DFT results

r2SCAN+SOC predicts that YIn₃ (No. 139) has a unit cell volume (8 atoms) of 200.1 Å³ and a volume per atom of 25.01 Å³. N12 predicts that Hf2WAl3 (R-3m) has a volume of the unit cell (hexagonal axes) of 310.5 Å³ and a number of atoms in the cell of 18.